La$_2$ScNi$_9$ (R-3m) by GGA-PBEsol -> unit-cell volume (hexagonal axes, Z = 3) 504.5 Å³, volume per atom 14.02 Å³
InAlP$_2$ (P3m1) by PET-MAD-S 1.6 (machine-learned potential) -> unit-cell volume 92.14 Å³, number of formula units Z 1
ZrIrAl$_2$ (Cmcm) by GGA-PBEsol -> cell volume 268.6 Å³, number of atoms in the cell 16
Mg$_5$SeS$_4$ (I4/m) by r2SCAN+rVV10 -> conventional cell volume 360.6 Å³, number of formula units Z 2, volume per atom 18.03 Å³
Y$_2$MnTe$_4$ (Fd-3m) by r2SCAN+rVV10 -> cell volume V 1902 Å³, number of formula units Z 8
TlCu$_2$HfBr$_8$ (P-1) by r2SCAN+rVV10 -> volume of the unit cell 356.4 Å³, number of formula units Z 1
AlB2-type LuB$_2$ by CHGNet 0.3.0 (machine-learned potential) -> unit cell volume 33.55 Å³, number of atoms in the cell 3, volume per atom 11.18 Å³
NaHSe (P21/m) by HSE -> unit cell volume 118.1 Å³, number of atoms in the cell 6
Heusler VFe$_2$Al by GGA-PBE -> cell volume (16 atoms) 185.3 Å³
Ga$_2$TeSe (R3m) by PET-MAD-S 1.6+D3(BJ) (machine-learned potential) -> conventional cell volume (hexagonal axes) 326.3 Å³, number of formula units Z 3
LiPd2In (Fm-3m) by r²SCAN -> conventional cell volume 248.3 Å³, number of formula units Z 4
LiZn$_2$Be$_2$AlS$_6$ (Pna2$_1$) by r²SCAN -> unit cell volume (48 atoms) 848.6 Å³
AgCuAl (P3m1) by PET-OMat-S (machine-learned potential) -> conventional cell volume 45.38 Å³, number of atoms in the cell 3
InGaO$_3$ (Cmc2$_1$) by HSE06+D3(BJ) -> unit cell volume (Z = 4) 243.9 Å³, volume per atom 12.19 Å³
SrLa$_3$SbSe$_4$ (C2/c) by r²SCAN -> cell volume 2195 Å³, number of formula units Z 8, volume per atom 30.48 Å³
YPd2Ge2 (I4/mmm) by r²SCAN -> unit cell volume (10 atoms) 181.9 Å³
C$_6$N$_4$S$_2$Cl$_2$ (P2$_1$/c) by r2SCAN+rVV10 -> volume of the unit cell (Z = 4) 833.8 Å³
MoCrB2 (I41md) by GGA-PBE -> unit cell volume (Z = 4) 150.9 Å³
Ni$_2$B (I4/mcm) by r2SCAN+D3 -> unit-cell volume 100.9 Å³, number of atoms in the cell 12
Ca$_2$ZnNSb (P4/mmm) by GGA-PBEsol -> unit cell volume (5 atoms) 97.45 Å³
Ni3Fe (Pmmn) by GGA-PBE -> volume of the unit cell 88.73 Å³, number of atoms in the cell 8, volume per atom 11.09 Å³
zinc-blende CdTe (F-43m) by HSE06+D3 -> unit cell volume (8 atoms) 267.6 Å³
CsK$_3$Au$_4$ (Im-3m) by MS2 -> unit-cell volume 521.5 Å³, number of formula units Z 2, volume per atom 32.59 Å³
La$_2$MnPdO$_6$ (P2$_1$/c) by GGA-PBE -> unit cell volume 257.6 Å³, number of atoms in the cell 20